[r²SCAN's bands fitted to HSE06's (with spin-orbit coupling)] SrCuSb [P63/mmc], temperature: 600, bands: hse06, doping: 20: Eg used (HSE06+SOC, < 0 for band overlap) = 0.23 eV
[r²SCAN's bands fitted to HSE06's (with spin-orbit coupling)] ZrCl3 [C2/m], temperature: 600, bands: hse06, doping: 20: Eg used (HSE06+SOC, < 0 for band overlap) = 1.18 eV